Reported measurements

| formula | Sommerfeld coefficient [mJ/(mol K²)], experimental |
|---|---|
| Rh (from 1.8 to 4.2 K data) | 4.65 |
| CeCoIn5 | 289.8 |
| Cr2AlC (P63/mmc, Cr2AlC type) | 15.12 |
| MnSi (P213, polycrystal, B20, zero field, 2-18 K fit including magnetic spin-wave term) | 36.8 |
| CeSn3 (polycrystal, cubic, low-temperature value, in about 10 T field) | 52.8 |
| TaC0.78 | 2.05 |
| Cd (P63/mmc, hexagonal close-packed) | 0.674 |
| Sr (fcc) | 3.64 |
| Rb | 2.42 |
| YbPdCu4 (F-43m, AuBe5 type) | 199.8 |
| UAlNi (P-62m, Fe2P type) | 159.9 |
| Ba (rough value) | 2.72 |
| Nb3Ge (amorphous, film) | 12 |
| SrAlSi | 5.4 |
| LaMg | 6.8 |
| Hg (solid) | 1.82 |
| CeIrIn5 (normal state, extrapolated to 0 K) | 749 |
| NbNi2Sn (Fm-3m, Heusler) | 4 |
| Mo3Al2C (P4132, polycrystal, β-Mn type) | 18 |
| YbAgGe (P-62m, ZrNiAl type, high-temperature linear coefficient, above magnetic ordering) | 150 |
| LaPd3 (polycrystal) | 0.28 |
| CeNiSn (extrapolated to 0 K from data above 7 K, before gap opens) | 201 |
| Pb1.2Mo6Se8 (Chevrel phase, derived from jump at Tc with strong-coupling correction) | 28 |
| Ni | 7.11 |